Computed values

Al2Pt2Ba (I4/mmm) by a learned potential, which relaxed it where DFT didn't → relaxed volume (MLIP only) 20.69 Å³ per atom, MLFF formation energy at the MLFF-optimized geometry -0.896 eV atom⁻¹, MLIP E_hull (MLIP-relaxed structure) 18 meV atom⁻¹
Zr3PdS4Cl2 (P2_1/m) by the learned potential PET-MAD, at its own relaxed structure and not DFT's → relaxed volume (MLIP only) 22.35 Å³ per atom, MLFF formation energy at the MLFF-optimized geometry -1.671 eV atom⁻¹, MLIP E_hull (MLIP-relaxed structure) 93 meV atom⁻¹
Ca2Lu5As5 (I4/mmm) by a learned potential, which relaxed it where DFT didn't → relaxed volume (MLIP only) 26.28 Å³ per atom, MLFF formation energy at the MLFF-optimized geometry -1.359 eV atom⁻¹, MLIP E_hull (MLIP-relaxed structure) 46 meV atom⁻¹
ordered Cs0.2K0.8Cl (C2/m) by the learned potential PET-MAD, at its own relaxed structure and not DFT's → relaxed volume (MLIP only) 33.72 Å³ per atom, MLFF formation energy at the MLFF-optimized geometry -2.240 eV atom⁻¹, MLIP E_hull (MLIP-relaxed structure) 19 meV atom⁻¹
PdFeLi3O5 (Cm) by a learned potential, which relaxed it where DFT didn't → relaxed volume (MLIP only) 8.94 Å³ per atom, MLFF formation energy at the MLFF-optimized geometry -1.596 eV atom⁻¹, MLIP E_hull (MLIP-relaxed structure) 80 meV atom⁻¹
Al2Se3 (Pnma) by a learned potential, which relaxed it where DFT didn't → relaxed volume (MLIP only) 25.94 Å³ per atom, MLFF formation energy at the MLFF-optimized geometry -1.031 eV atom⁻¹, MLIP E_hull (MLIP-relaxed structure) 31 meV atom⁻¹
AuNa2KTe (I4mm) by the learned potential PET-MAD, at its own relaxed structure and not DFT's → relaxed volume (MLIP only) 31.08 Å³ per atom, MLFF formation energy at the MLFF-optimized geometry -0.713 eV atom⁻¹, MLIP E_hull (MLIP-relaxed structure) 167 meV atom⁻¹
BiPbRh4Y2 (P4/mmm) by a learned potential, which relaxed it where DFT didn't → relaxed volume (MLIP only) 18.37 Å³ per atom, MLFF formation energy at the MLFF-optimized geometry -0.619 eV atom⁻¹, MLIP E_hull (MLIP-relaxed structure) 9 meV atom⁻¹
AuHgSBr (Pmma) by a learned potential, which relaxed it where DFT didn't → relaxed volume (MLIP only) 24.73 Å³ per atom, MLFF formation energy at the MLFF-optimized geometry -0.153 eV atom⁻¹, MLIP E_hull (MLIP-relaxed structure) 136 meV atom⁻¹
TaTi2B (Cmcm) by a learned potential, which relaxed it where DFT didn't → relaxed volume (MLIP only) 14.42 Å³ per atom, MLFF formation energy at the MLFF-optimized geometry -0.356 eV atom⁻¹, MLIP E_hull (MLIP-relaxed structure) 87 meV atom⁻¹